natisite-type Li₂TiGeO₅
functional: HSE
calculated band gap Eg: 5.55 eV